formula  space group  method  result
Mg2STe  Pmc2_1  WC  unit cell volume 219.3 Å³; number of formula units Z 2
GePt4Se4Sn3  P1  HSE06 hybrid DFT  volume of the unit cell 241.1 Å³; number of atoms in the cell 12
Cs2CdZn3F12  R-3m  r2SCAN meta-GGA  cell volume (hexagonal axes) 866.7 Å³; number of formula units Z 3; volume per atom 16.05 Å³
AlB4Ho  Cmmm  r2SCAN meta-GGA  conventional cell volume 241.7 Å³; number of formula units Z 4